First-principles data

Q: What does r²SCAN give for Sc3Mg3In2 (Pmmm)?
A: The magnetisation is 0.056 T and the spin polarisation at Fermi level is 25 %.

Q: What does r²SCAN give for FeRh2Si (No. 63)?
A: The magnetisation is 0.89 T and the spin polarisation at Fermi level is -33 %.

Task: estimate the r²SCAN result for Bi2Pd9Fe (No. 123).
Answer: magnetisation 0.26 T and spin polarisation at Fermi level -62 %

Q: What does r²SCAN give for europium thioaluminate (EuAl2S4) (No. 66)?
A: The magnetisation is 0.50 T.

Task: estimate the r2SCAN+U result for angelellite (Fe4O11As2) (No. 2).
Answer: magnetisation 0.00 T and lead of parallel spins over the best other order -143 meV per magnetic atom

Q: What does r2SCAN+U give for La5V2O12 (C2)?
A: The magnetisation is 0.041 T.

Q: What does r²SCAN give for Pt8Fe2Ta (No. 12)?
A: The magnetisation is 0.56 T and the spin polarisation at Fermi level is 0.0 %.

Q: What does r2SCAN+rVV10 give for NpRbSeS (No. 160)?
A: The magnetisation is 0.38 T.